First-principles data

We ran phonons alone in r2SCAN, at 300 K on tetragonal CuMg2Sc [I4/mmm] (spin-orbit: if heavy) and found that its ρph(300 K) from r2SCAN with any SOC correction is 19.72 micro-ohm cm and its electron λ_mfp (300 K, r2SCAN, any SOC correction applied) is 6.4 nm.